Calculated properties

According to PBEsol+DMFT, LaScNi2Sn2 [P-3m1] (+2.25% shear strain between [11-20] and [0001]) has a largest lasting moment of a d shell in the paramagnet of 0.058 μB, a largest instantaneous moment of a d shell of 0.988 μB and a mass enhancement of the quasiparticles of 1.185.
According to PBEsol+DMFT, CrBaPO₆ [P312, #149] has a largest lasting moment of a d shell in the paramagnet of 1.086 μB, a largest instantaneous moment of a d shell of 1.852 μB and a mass enhancement of the quasiparticles of 3.200.
According to PBEsol+DMFT, AlCu₃Co₄ [Cm, #8] has a largest lasting moment of a d shell in the paramagnet of 0.756 μB, a largest instantaneous moment of a d shell of 1.590 μB and a mass enhancement of the quasiparticles of 2.006.
According to PBEsol+DMFT, CrAsS4 [C2/m] has a largest lasting moment of a d shell in the paramagnet of 3.071 μB and a largest instantaneous moment of a d shell of 3.290 μB.
According to PBEsol+DMFT, the (100) surface of NiFe₂Mn [I4/mmm, #139] (film 3.5 angstroms in thickness) has a largest lasting moment of a d shell in the paramagnet of 3.880 μB and a largest instantaneous moment of a d shell of 3.965 μB.
At the PBEsol+DMFT level, Ni substituting for Fe in cubic perovskite SrFeO3 [Pm-3m] (1 in 8) shows a largest lasting moment of a d shell in the paramagnet of 3.603 μB and a largest instantaneous moment of a d shell of 3.784 μB.
At the PBEsol+DMFT level, the (001) surface of Co₃Ru₂ [Immm, #71] (film 12.6 angstroms in thickness) shows a largest lasting moment of a d shell in the paramagnet of 0.876 μB, a largest instantaneous moment of a d shell of 1.678 μB and a mass enhancement of the quasiparticles of 2.107.
At the PBEsol+DMFT level, Ga₃Mn₃Pt₂PdBa₃ [Cm, #8] shows a largest lasting moment of a d shell in the paramagnet of 3.616 μB and a largest instantaneous moment of a d shell of 3.728 μB.
According to PBEsol+DMFT, CuGeF6 [P3] has a largest lasting moment of a d shell in the paramagnet of 0.955 μB, a largest instantaneous moment of a d shell of 0.980 μB and a mass enhancement of the quasiparticles of 1.000.
According to PBEsol+DMFT, IrNbTa [Fmmm, #69] has a largest lasting moment of a d shell in the paramagnet of 0.109 μB, a largest instantaneous moment of a d shell of 1.728 μB and a mass enhancement of the quasiparticles of 1.053.
According to PBEsol+DMFT, MnNaKH₆ [F4̄3m, #216] has a largest lasting moment of a d shell in the paramagnet of 3.253 μB and a largest instantaneous moment of a d shell of 3.410 μB.
According to PBEsol+DMFT, CuNi₃Fe₂ [P4/mmm, #123] has a largest lasting moment of a d shell in the paramagnet of 2.090 μB and a largest instantaneous moment of a d shell of 2.505 μB.